DFT results

We ran r2SCAN on YbFe2Si2 (space group I4/mmm) and found that its absolute local spin moment on Yb including SOC is 0.25 μ_B, its absolute local spin moment on Fe including SOC is 2.47 μ_B and its net spin magnetisation including spin-orbit coupling is 4.44 μB per formula unit.